First-principles data

Calculations on a film of tetragonal GeO2(101) on Bi2Te3(0001) with r2SCAN+rVV10 with HSE06 band edges yield a valence band offset (GeO2 relative to Bi2Te3) of -3.07 eV.